compound, symmetry, functional, result
VTi2Si2Ge, "Cmmm, No. 65", r²SCAN+rVV10, unit cell volume (Z = 2) 170.3 Å³
Cd6S5Se, "P31m, No. 157", HSE, unit cell volume 312.6 Å³; number of atoms in the cell 12
NbTi4InO4Te2, "P4/mmm, No. 123", GGA-PBEsol, unit cell volume 201.4 Å³; number of atoms in the cell 12
PtIrMoTa, "Pmmm, No. 47", MACE-MPA-0 (machine-learned potential), unit cell volume (4 atoms) 62.61 Å³
Zn3Ti, "P63/mmc, No. 194", GGA-PBEsol, unit cell volume 113.3 Å³; number of atoms in the cell 8; volume per atom 14.16 Å³
FeBaKF6, "P312, No. 149", r²SCAN+U, unit cell volume (9 atoms) 162.6 Å³
Ta2Hg2O7, "Fd-3m, No. 227", r²SCAN, unit cell volume (Z = 8) 1153 Å³
TiZrTe, "P4/nmm, No. 129", r²SCAN+D4, unit cell volume (Z = 2) 141.1 Å³
B2 GaCo, "Pm-3m, No. 221", vdW-DF3-opt2, unit cell volume (2 atoms) 23.19 Å³
In5N2As3, "C2, No. 5", r²SCAN, unit cell volume 448.1 Å³; number of formula units Z 2
AlTc3MoB4, "Pmm2, No. 25", r²SCAN, unit cell volume 92.79 Å³; number of atoms in the cell 9
ordered Ge0.25Si0.75O2, "Cmmm, No. 65", SevenNet-l3i5+D3(BJ) (machine-learned potential), unit cell volume (24 atoms) 198.0 Å³; volume per atom 8.248 Å³
wurtzite boron phosphide, -, r²SCAN, unit cell volume (Z = 2) 46.72 Å³
Al4Cr, "I4/m, No. 87", PET-OMat-S (machine-learned potential), unit cell volume 146.0 Å³; number of formula units Z 2
GaVTa, "Imma, No. 74", HSE, unit cell volume (Z = 4) 181.0 Å³
BiK5O5, "C2, No. 5", r²SCAN, unit cell volume 434.9 Å³; number of atoms in the cell 22; volume per atom 19.77 Å³